Computed values

Ti₆RhSb₂ [P-62m] was studied in DFT-r2SCAN, where its plasma frequency equals 3.07 eV, its rms Fermi velocity equals 3.00 ×10⁵ m/s, its resistivity times mean free path equals 16.0 ×10⁻¹⁶ Ω m², its lowest plasma frequency equals 1.68 eV, its highest plasma frequency equals 4.76 eV and its resistivity times mean free path along best axis equals 6.91 ×10⁻¹⁶ Ω m².
Na₂Ni(AsO₄)(CO₃) [P2₁/m] was studied in r2SCAN+U, where its magnetisation equals 0.076 T.
Within r2SCAN+U, MgFeP₂O₇ [P-1] (600 K) is found to have a lattice thermal conductivity of 2.8 W/(m K), an isotopically pure lattice thermal conductivity of 2.9 W/(m K), a lattice thermal conductivity in 100 nm grains of 2.4 W/(m K), a lattice thermal diffusivity of 0.92 mm²/s, an isochoric heat capacity of 3.09 MJ/(m³ K) and a heat capacity weighted anharmonic linewidth percent of frequency of 4.0.
a VNiSi(1 0 0) slab [Pnma] (V termination above Ni) was studied in DFT-r2SCAN, where its work function equals 3.66 eV.
defect chalcopyrite HgAl₂Se₄ was studied in DFT-r2SCAN (remark: without LO-TO splitting), where its top optical phonon equals 374 cm⁻¹.
Within DFT-r2SCAN, Zr4Ni3Pt [Pmm2] is found to have an elastic constant (C44) of 87.1 GPa, an elastic constant (C55) of 12.1 GPa and an elastic constant (C66) of 77.5 GPa.
Within r2SCAN+U, Fr₃CoF₆ [P-1] is found to have a net moment of 0.00 μB per atom.
Within r2SCAN with HSE06 band edges, praseodymium incorporated on the barium sublattice (Pr_{Ba}) in alpha-BaZn₂As₂ [Pnma] (in the growth limit that most favours this defect) (remark: further charges may be stable) is found to have a formation energy with Fermi level at valence band top (charge +1) of 0.23 eV and a formation energy with Fermi level at valence band top (charge 0) of 1.00 eV.
Sb₄₂As₁₁Se₄₇ glass was studied in r2SCAN+rVV10 (remark: a learned potential made the glass), where its density equals 5.31 g/cm³.
Within r2SCAN shifted to the HSE06 gap, NaGdCu₂F₈ [I422] is found to have an onset of direct absorption at 1 per μm of 5.72 eV, a computed onset above band gap of 0.46 eV, an onset of direct absorption at 10 per μm of 7.52 eV, a direct absorption at 589 nm of 0.00 per μm and an efficiency of an ideal solar cell 0.5 μm thick by direct absorption of 0.0 %.
CoPd2PtGe8 [C2] was studied in DFT-PBEsol, where its energy of formation equals -0.29 eV per atom.
Within DFT-r2SCAN, Ni₂RhCu [Cm] is found to have a nearest neighbours (Ni–Cu) of 2.50 Å, a nearest neighbours (Ni–Ni) of 2.51 Å and a nearest neighbours (Ni–Rh) of 2.52 Å.
Within r2SCAN+U, SrNi2V2O8 [R-3] (at 300 K) is found to have a frequency below which heat is carried in 100 nm grains (50%) of 119 cm-1 and a frequency below which heat is carried in 100 nm grains (90%) of 380 cm-1.
Within DFT-r2SCAN, Mn2Te3 [P21/m] is found to have an energy of formation of -0.45 eV per atom.
Tl4N2Br5 [C2/m] was studied in r2SCAN+rVV10, where its states at Fermi level with spin-orbit coupling equals 0.29 per eV per atom.
Ta₄V₃CrFe₄ [P2/m] was studied in DFT-PBEsol, where its elastic Debye temperature equals 389.8 K.
Sc₄Co₃Au [P4/mmm] was studied in DFT-r2SCAN, where its bulk modulus equals 104 GPa.
Within DFT-r2SCAN, TlSc₃N₂ [P6₃/mmc] is found to have a nearest neighbours (Sc–N) of 2.19 Å and a nearest neighbours (Tl–Sc) of 3.14 Å.
Within DFT-PBEsol, WFe₄Al [F-43m] is found to have a density of states within about 0.4 eV of the Fermi level of 1.013 states/eV per atom, a spin polarisation near the Fermi level of -11.47 % and a largest spin moment on one atom of 1.533 μB.
CsTeF5 [Pnma] was studied in DFT-r2SCAN, where its highest polar longitudinal frequency equals 619 cm-1.
O on N's site in MgGeN2 [Cm] (site 2a at 0.44 0 0.8, in equilibrium with the phases into which the crystal would decompose) was studied in r2SCAN with HSE06 band edges, where its formation energy with Fermi level at valence band top (charge +1) equals -0.78 eV and its formation energy with Fermi level at valence band top (charge 0) equals 1.94 eV.
Within DFT-r2SCAN, Gd₃InN [Pm-3m] is found to have a states at the Fermi level per eV per atom of its element (Gd 5d) of 0.48, a states at the Fermi level per eV per atom of its element (Gd 4f) of 0.006, a states at the Fermi level per eV per atom of its element (In 5s) of 0.00, a states at the Fermi level per eV per atom of its element (In 5p) of 0.018 and a states at the Fermi level per eV per atom of its element (N 2p) of 0.030.
Within DFT-PBEsol, Ag₂Ni₃Zn [P4/mmm] (remark: without LO-TO splitting) is found to have a top optical phonon of 260 cm⁻¹.
Within DFT-r2SCAN, beta′-AgZn [Pm-3m] is found to have a phonon energy below which half of the resistivity at 77 K lies of 7.4 meV.
Tl₂TeI₂Br₄ [I4/m] was studied in r2SCAN+rVV10, where its computed least direct gap with spin-orbit coupling equals 2.05 eV.
Electron transport in Ca₃In₂As₄ [Pnnm] was studied in r2SCAN + spin-orbit coupling (remark: The undoped crystal's own electrons and holes change the coefficient by 10 μV/K or more up to 10¹⁸ per cm³ at 900 K, and the second set's often at heavier doping and lower temperature too. Those values hang on the gap, and on giving electrons and holes the same relaxation time. r2SCAN usually makes a gap too narrow. HSE06 gives these bands a gap of 0.82 eV), where its highest power factor over relaxation time (with a coefficient of at least 100 microvolt per K, 300 K) equals 6.9 ×10¹⁰ W/(m K² s).
Within DFT-r2SCAN, RhCo7 [Fm-3m] (+1.5% biaxial strain in the (001) plane) is found to have a net moment of 1.75 μB per atom.
Within DFT-HSE06, In7AlSb8 [Amm2] is found to have a longest distance from In to its first shell of neighbours of 2.862 Å.
Ag3SnTe4 [I-42m] was studied in r2SCAN+rVV10, where its colour CIELAB (L*) equals 53, its colour CIELAB (a*) equals 5, its colour CIELAB (b*) equals -7 and its colour CIELAB (C*) equals 9.
Within DFT-PBEsol, TiZnBi [I4/mmm] is found to have a density of states within about 0.2 eV of the Fermi level of 0.650 states/eV per atom.
Pb₁₅Zr₁₆NbO₄₈ [P1] was studied in DFT-r2SCAN, where its volume equals 14.6 Å³ per atom.
Within r2SCAN+rVV10, Bi₃InTe₆ [R3m] (300 K) is found to have a frequency below which heat is carried in 100 nm grains (50%) of 27 cm-1 and a frequency below which heat is carried in 100 nm grains (90%) of 94 cm-1.